Simulation summary

| compound | space group | functional | remark | net magnetisation [μB per formula unit] |
|---|---|---|---|---|
| Nb$_{4}$Pt | C2/m | r²SCAN | - | 0.00 |
| Hf$_{2}$InC MAX phase | - | r2SCAN+rVV10 | - | 0.00 |
| CePuO$_{5}$ | C2/c | r²SCAN | - | 2.00 |
| NpIr$_{2}$Ge$_{2}$ | I4/mmm | HSE06 | other calculations of this phase find no net moment | 4.17 |
| NaTmS$_{2}$ | R-3m | r²SCAN | other calculations of this phase find no net moment | 2.0 |
| RbTlFeCl4 | P-1 | r2SCAN+U+rVV10 | - | 0.00 |
| Fe$_{2}$CrCSn | P4/mmm | LDA | another spin order may be lower | 3.94 |
| Y$_{2}$Te$_{2}$Se | R-3m | r²SCAN | - | 0.00 |
| Ru$_{3}$Ir$_{7}$ | C2/m | r²SCAN | - | 0.00 |
| LiBi3S5 | C2/m | r²SCAN | - | 0.00 |
| SmTl | Pm-3m | PBEsol | other calculations of this phase find no net moment | 5.94 |
| CrSb$_{3}$Se$_{6}$S$_{2}$ | C2/m | r2SCAN+rVV10 | another spin order may be lower | 2.16 |
| MnP$_{4}$O$_{11}$ | P2$_{1}$/c | r2SCAN+U | - | 0.00 |
| CuCrO2 | P63/mmc | r2SCAN+U | - | 0.00 |
| KBa$_{2}$Mn$_{2}$As$_{3}$ | Cmcm | r²SCAN | - | 0.00 |
| As$_{2}$CuO$_{4}$ | P4/ncc | HSE06 | not the ground state | 1.00 |
| Ga$_{7}$TcSi$_{8}$O$_{28}$ | P1 | PBE0 | the magnetic order is undecided | 4.00 |
| AcInO$_{3}$ | Pnma | r²SCAN | - | 0.00 |
| InTaS$_{3}$I | Cmc2$_{1}$ | r2SCAN+rVV10 | the magnetic order is undecided | 0.70 |
| MgAgP | F-43m | r²SCAN | - | 0.00 |
| TiFe$_{4}$Zn | F-43m | PBEsol | doubtful | 5.6 |
| La$_{2}$TiWS$_{6}$ | P1 | r2SCAN+rVV10 | - | 0.00 |
| V$_{2}$O$_{5}$ | Pmmn | HSE06 | - | 0.00 |
| Ga$_{2}$GeTe | I-42d | PBEsol | - | 0.00 |
| CdInGaO$_{4}$ | Cmcm | r²SCAN | - | 0.00 |
| SmAgPb | Cmc2$_{1}$ | PBEsol | another spin order may be lower | 5.71 |
| W$_{2}$MnPtNi$_{2}$ | P4mm | PBEsol | - | 0.00 |
| Fe$_{4}$Co$_{3}$Pd | I4/mmm | PBEsol+SOC | another spin order may be lower | 16.14 |
| PdHf$_{2}$O$_{5}$ | P2$_{1}$2$_{1}$2$_{1}$ | r²SCAN | - | 0.00 |
| V$_{2}$W$_{2}$Cl$_{9}$ | P1 | r²SCAN | - | 0.02 |
| Sr3Fe2O8 | R-3m | r2SCAN+U | - | 0.00 |
| Co$_{5}$O$_{8}$ | F-43m | LDA | - | 4.97 |